Simulation summary

We ran r²SCAN+rVV10 on CsPbPdCl6 (space group C2) and found that its N_v at 300 K is 9.7e+20 cm⁻³, its energy separation to the next valence band of the same spin is 0.36 eV and its energy separation between the spin-up and spin-down valence-band maxima is 0.33 eV.

We ran r²SCAN on Na2CuF4 (space group P21/c) and found that its N_v at 300 K is 7.3e+20 cm⁻³, its energy separation to the next valence band of the same spin is 0.00 eV and its energy separation between the spin-up and spin-down valence-band maxima is 0.67 eV.

We ran r²SCAN on KAmHfZrO6 (space group Cm, #8) and found that its N_v at 300 K is 7.6e+20 cm⁻³, its energy separation to the next valence band of the same spin is 0.00 eV and its energy separation between the spin-up and spin-down valence-band maxima is 1.30 eV.

We ran r²SCAN+rVV10 on C18H12ClCu2N4O2 (space group Ama2) and found that its N_v at 300 K is 2.8e+20 cm⁻³, its energy separation to the next valence band of the same spin is 0.00 eV and its energy separation between the spin-up and spin-down valence-band maxima is 0.08 eV.